r2SCAN+rVV10 run on silver scandium gallium selenide (Ag₂ScGaSe₄) (I4̄, tetragonal) finished: vibrational entropy (50 K) = 73.6 J/(mol K), vibrational entropy (100 K) = 151.2 J/(mol K), vibrational entropy (200 K) = 264.0 J/(mol K), vibrational entropy (298 K) = 337.6 J/(mol K), vibrational entropy (600 K) = 473.6 J/(mol K), vibrational entropy (1000 K) = 574.4 J/(mol K)
r2SCAN+rVV10 run on CsKCd2BiSb (P3m1) finished: energy above hull = 33 meV/atom, cohesive energy = 2.07 eV/atom, states at Fermi level = 0.011 per eV per atom, unenhanced Sommerfeld coefficient = 0.18 mJ/(mol K²), density = 5.37 g/cm³, formation energy with spin-orbit coupling = -0.451 eV/atom
r2SCAN run on Rb₆Si₂O₇ (P2₁/c, monoclinic) finished: isochoric heat capacity (50 K) = 116 J/(mol K), isochoric heat capacity (100 K) = 194 J/(mol K), isochoric heat capacity (200 K) = 262 J/(mol K), isochoric heat capacity (298 K) = 300 J/(mol K), isochoric heat capacity (600 K) = 346 J/(mol K), isochoric heat capacity (1000 K) = 363 J/(mol K)
PBEsol+DMFT run on intermetallic FeIr₇ (Fm3̄m, cubic), at 10 gigapascals (remark: not the ground state) finished: electronic heat capacity coefficient γ = 25.504 mJ/(mol K²)